Calculated properties

| formula | symmetry | case | theory | result |
|---|---|---|---|---|
| KB3S5 | P1, #1 | under uniaxial strain of +1.2% in the [010] direction | MACE-MPA-0 (machine-learned potential) | lowest optical phonon frequency at Γ (imaginary shown as negative) 65.40 1/cm |
| Ca2Ge3O8 | C2/m, #12 | germanium self-interstitial | DD-RSH-CAM | (4+/2+) defect level above the top of the valence band 4.41 eV; (4+/2+) defect level below the bottom of the conduction band 2.46 eV; (2+/+) defect level above the top of the valence band 4.74 eV; (2+/+) defect level below the bottom of the conduction band 2.12 eV; (+/2-) defect level above the top of the valence band 5.49 eV; (+/2-) defect level below the bottom of the conduction band 1.37 eV |
| chalcopyrite CuAlS2 | I-42d | - | r²SCAN | maximum TSM electromechanical coupling k² 0.5 %; maximum effective transverse piezoelectric coefficient e31,f 0.14 C/m²; maximum harvesting FOM (e31,f)²/(ε_0ε_r) 0.3 GPa |
| La2MgSnO6 | P21/c | at 300 K | r²SCAN | κL ∥ a (within one 100 nm grain) 3.0 W/m-K; lattice contribution to the thermal conductivity along b within one grain of size 100 nm 2.6 W/m-K; lattice thermal conductivity along the c axis within a single 100 nm grain 2.9 W/m-K |